GaSbPo2 (10-17) surface [R-3m] by r2SCAN+D4 → specific surface energy 0.36 J/m2
magnesium tantalum oxide Mg3Ta2O8 [C2/c], (010) face, top layer 2 Mg, then 2 O by r2SCAN → specific surface energy 0.82 J/m2
intermetallic CsAu4Ga4 (130) surface [I4/m] by r2SCAN → specific surface energy 0.61 J/m2
CaPtF6 [R-3], (01-12) surface, ending in F over 2 F by r2SCAN → specific surface energy 0.38 J/m2
strontium magnesium nitride Sr6Mg2N [Fm-3m], (110) face, top layer 2 Sr, then Sr2Mg2N by r2SCAN → specific surface energy 0.56 J/m2
barium aluminum sulfide Ba2Al2S5 [C2/c], (110) face, top layer S, then Ba by r2SCAN+rVV10 → specific surface energy 0.65 J/m2
intermetallic MgPtPdAl (110) surface [F-43m], 4.4 Å thick by optB88-vdW (remark: doubtful: it includes the strain energy of another functional's geometry) → specific surface energy 1.35 J/m2
zinc scandium oxide Zn2Sc2O5 [R3m], (01-12) face by r2SCAN → specific surface energy 1.18 J/m2
neodymium palladium antimonide NdPdSb [P63/mmc], (10-13) face by r2SCAN → specific surface energy 0.99 J/m2
pyrite FeS2 (211) surface [Pa-3], without spin polarization by r2SCAN (remark: may be polar) → specific surface energy 1.51 J/m2
lithium palladium hydride LiPd3H4 [Pbam], (120) face by r2SCAN → specific surface energy 0.76 J/m2
intermetallic Fe3Co2 (110) surface [P4/mmm], 7.9 Å thick by MEAM (force field) → specific surface energy 2.40 J/m2